DFT results

Calculations on orthorhombic TmNiB₂ in #62 with DFT-PBE yield a theoretical density of 9.06 g cm⁻³, a decomposition energy (negative if stable) of 87 meV/atom and a DOS(E_F) of 0.51 per eV per atom.

With vdW-DF-cx, we obtain for Ge5Te4I2 in C2 a theoretical density of 5.92 g cm⁻³ and a decomposition energy (negative if stable) of 15 meV/atom.

Calculations on Cs2ThPaF11 in Cm (no spin) with DFT (r2SCAN) yield a theoretical density of 4.92 g cm⁻³ and a cohesive energy of 5.48 eV/atom.

With DFT (r2SCAN), we obtain for tetragonal Li₅TlS₄ in #115 a theoretical density of 3.25 g cm⁻³, a decomposition energy (negative if stable) of 74 meV/atom and a cohesive energy of 3.32 eV/atom.

Calculations on monoclinic YAlCl₆ in #9 with r²SCAN+rVV10 yield a theoretical density of 2.04 g cm⁻³ and a cohesive energy of 4.20 eV/atom.

Calculations on tetragonal ordered Cd₀.₇₅Zn₀.₂₅S in #115 with DFT-PBEsol yield a theoretical density of 4.727 g cm⁻³, a mean NN distance of 2.455 angstrom, an a-axis lattice constant of 4.022 angstrom, a length of lattice vector c of 11.53 angstrom and an average Zn-site bond length (4 nearest neighbors) of 2.356 angstrom.

With r²SCAN+U, we obtain for hexagonal ferric fluoride (FeF₃) in #194 a theoretical density of 3.25 g cm⁻³. In experiments on FeF3 (D0_12, R-3c), the density is 3.52 g/cm³.

With DFT (r2SCAN), we obtain for hexagonal Re₃Tc in #194 a theoretical density of 18.70 g cm⁻³, a decomposition energy (negative if stable) of 3 meV/atom, a cohesive energy of 7.22 eV/atom and a DOS(E_F) of 0.78 per eV per atom.